DFT results

HfSiC2 [Cm] by DFT-PBEsol -> conventional cell volume 406.6 Å³, number of formula units Z 8
ScW5 [P2/m] by DFT-PBEsol -> conventional cell volume 96.55 Å³, number of formula units Z 1, volume per atom 16.09 Å³
rhombohedral Ti2FeAl3 [R-3m, No. 166] by DFT (r2SCAN) -> conventional cell volume (hexagonal axes, Z = 3) 271.3 Å³, volume per atom 15.07 Å³
monoclinic Zr2NiP [P21/m, No. 11] by DFT (r2SCAN) -> conventional cell volume 133.8 Å³, number of formula units Z 2